When HfW₃Mo₂N₆ (P3̄m1) is calculated with MACE-MPA-0 (machine-learned potential), the cell volume is 124.1 Å³ and the number of atoms in the cell is 12.
When LuMoN₃ (Ama2) is calculated with PET-OMat-S (machine-learned potential), the unit cell volume is 282.6 Å³, the number of atoms in the cell is 20 and the volume per atom is 14.13 Å³.
We ran DFT-PBEsol on Ba₂BiSbO₆ (Cm) and found that its volume of the conventional unit cell (40 atoms) is 627.7 Å³ and its volume per atom is 15.69 Å³.
When Cs₂Te (P4₂/mnm) is calculated with DFT (r2SCAN), the cell volume is 440.3 Å³ and the number of formula units Z is 2.